First-principles data

[r2SCAN meta-GGA] ScPt2 in Fddd: mean density of states in a window of roughly ±0.4 eV centred on E_F = 0.334 states/eV per atom
[r2SCAN+D3(BJ)] TaW3S7Te in P1, substitutional I impurity at the S site (site 3 of 7), 1 in 14: mean density of states in a window of roughly ±0.4 eV centred on E_F = 0.174 states/eV per atom
[DFT (PBEsol)] MgCu2Zn3 in Cmmm: mean density of states in a window of roughly ±0.4 eV centred on E_F = 0.286 states/eV per atom, highest Γ-point phonon frequency of the simulation cell = 310.3 cm^-1
[HSE03] NbNi2Te2Se in P-1, neutral Se on the Nb site, 36-atom cell: mean density of states in a window of roughly ±0.4 eV centred on E_F = 0.405 states/eV per atom
[r2SCAN meta-GGA] Sc2W2C3 in P-1: mean density of states in a window of roughly ±0.4 eV centred on E_F = 0.329 states/eV per atom
[optB86b-vdW] Yb4Ag3PtSb4 in P-43m (remark: doubtful): mean density of states in a window of roughly ±0.4 eV centred on E_F = 0.328 states/eV per atom
[DFT (PBEsol)] MoAl5 in P6322: mean density of states in a window of roughly ±0.4 eV centred on E_F = 0.193 states/eV per atom, E − E(P321) = -5.22 meV/atom
[MS-PBEl] Hf2C in Fd-3m: mean density of states in a window of roughly ±0.4 eV centred on E_F = 0.363 states/eV per atom
[r2SCAN meta-GGA] Ba2Sr2Ir2O9 in P-3m1: mean density of states in a window of roughly ±0.4 eV centred on E_F = 0.290 states/eV per atom, degree of spin polarisation around E_F = -84.85 %, largest local magnetic moment (spin contribution) = 1.143 μ_B
[HSE06 hybrid DFT] Sr9Cd4Bi9 in Pbam, +2% biaxial strain in the (010) plane, other dimensions held: mean density of states in a window of roughly ±0.4 eV centred on E_F = 0.255 states/eV per atom, ΔE vs. the undeformed cell = 6.517 meV/atom, mean in-plane stress (negative in compression) = 1.405 GPa
[rVV10] Ta4MoSSe9 in R3m, neutral S on the Se site (site 2 of 9), 45-atom cell: mean density of states in a window of roughly ±0.4 eV centred on E_F = 0.572 states/eV per atom
[HSE06 hybrid DFT] InSb (indium monoantimonide) in Pmna, +3% uniaxial strain along [001], other dimensions held: mean density of states in a window of roughly ±0.4 eV centred on E_F = 0.475 states/eV per atom, uniaxial stress (tension positive) = 2.749 GPa
[r2SCAN meta-GGA] AgAu5Cu in Imm2: mean density of states in a window of roughly ±0.4 eV centred on E_F = 0.261 states/eV per atom
[r2SCAN-L] Sc2Hf2Pd9Pt3 in I4/mmm: mean density of states in a window of roughly ±0.4 eV centred on E_F = 0.468 states/eV per atom
[SCAN+rVV10] AlMo in R-3m: mean density of states in a window of roughly ±0.4 eV centred on E_F = 0.601 states/eV per atom, E − E(C2/m) = 154.1 meV/atom
[mBEEF] Bi8TeSe3O2 in Pm: mean density of states in a window of roughly ±0.4 eV centred on E_F = 0.221 states/eV per atom
[HSE06 hybrid DFT] Ti3C2As in P6_3/mmc, substitutional B impurity at the C site, 1 in 16: mean density of states in a window of roughly ±0.4 eV centred on E_F = 0.358 states/eV per atom
[r2SCAN+D3(BJ)] HfV3O8 in Cm, neutral vacancy on the vanadium sublattice (site 1 of 3), 36-atom cell: mean density of states in a window of roughly ±0.4 eV centred on E_F = 0.090 states/eV per atom, degree of spin polarisation around E_F = 78.54 %, total spin moment per cell = 4 μ_B, largest local magnetic moment (spin contribution) = 0.845 μ_B
[HSE06 hybrid DFT] CaY2Te3 in P-3m1: mean density of states in a window of roughly ±0.4 eV centred on E_F = 0.340 states/eV per atom
[DFT (PBEsol)] HfCoAs in Pnma: mean density of states in a window of roughly ±0.4 eV centred on E_F = 0.439 states/eV per atom
[HSE06 hybrid DFT] La2PdPtGa2N2 in P-4m2, 1 + 1 superlattice: mean density of states in a window of roughly ±0.4 eV centred on E_F = 0.246 states/eV per atom
[r2SCAN+D3(BJ)] 4Hb-tantalum(IV) selenide in P6_3/mmc, substitutional Lu impurity at the Ta site (site 2 of 2), 1 in 12: mean density of states in a window of roughly ±0.4 eV centred on E_F = 0.503 states/eV per atom
[HISS] Sc2IrAg in Fm-3m, neutral Sc vacancy, 32-atom cell: mean density of states in a window of roughly ±0.4 eV centred on E_F = 0.448 states/eV per atom
[optPBE-vdW] TiTa2NbC4 in P4mm, substitutional Sc impurity at the Ta site (site 1 of 2), 1 in 8: mean density of states in a window of roughly ±0.4 eV centred on E_F = 0.308 states/eV per atom